DFT results

Compound & Symmetry & Functional & Local spin moment on Gd [μ_B] \\
\hline
tetragonal GdC2 & - & DFT (PBE) & 6.81 \\
tetragonal GdVO4 & I41/amd & revPBE & 6.84 \\